| Crystal | Symmetry | Theory | Result |
|---|---|---|---|
| CrMnTe2 | P-3m1 | DFT (PBEsol) | unit cell volume 83.36 Å³; number of formula units Z 1 |
| orthorhombic Ge2 Hf2 Nb1 Ta1 | No. 71 | DFT (r2SCAN) | unit cell volume 218.8 Å³; number of atoms in the cell 12; volume per atom 18.23 Å³ |